Calculations on Hf2TaNbGe2 (space group Immm, No. 71) (sheared by +4.5% between the [001] and [010] axes) with GGA-PBEsol yield a minimum optical phonon frequency ω_min at the Γ point (imaginary modes negative) of 88.89 1/cm.